Simulation summary

HSE06 hybrid DFT gives the (110) surface of Cu(BF4)2 (C2/m) (ending in F over F and B, from the bulk band edges) a VBM depth below vacuum of 11.1 eV.
HISS predicts that the CuSrO6I (11-20) surface (P312, #149) (film thickness 5.1 Å) has a VBM depth below vacuum of 7.5 eV.
HSE06 hybrid DFT gives the (100) surface of IrF5 (C2/c) (ending in F over F and IrF, from the bulk band edges) a VBM depth below vacuum of 9.8 eV.
r2SCAN meta-GGA predicts that the ZnYAsO (1 0 2) surface (P4/nmm, #129) has a VBM depth below vacuum of 3.9 eV.